First-principles data

At the r²SCAN level, Y12Ni6Ga [Im-3, cubic] shows an E_above_hull of 6 meV atom⁻¹, a crystal binding energy relative to isolated atoms of 4.55 eV atom⁻¹, a D(EF) of 0.90 per eV per atom, a bare electronic specific heat coefficient γ of 40.5 mJ/(mol K²) and a D_calc of 5.46 g/cc.